We ran PBEsol on TiNbZr4Zn6 in I4/mmm (remark: doubtful: the cell and its end members may not have kept one structure) and found that its ΔE_mix vs. P4/mmm TiZr₂Zn₃ and P4/mmm NbZr₂Zn₃ is 13.09 meV/atom.